DFT (r2SCAN) gives a (001) slab of Pr3GaSi3 (praseodymium gallium silicide) [Imm2, orthorhombic] a surface energy σ of 0.82 J/m². DFT (r2SCAN) gives the (010) surface of Mo2Si3Ge [Amm2] (4.6 Å film) a surface energy σ of 2.06 J/m².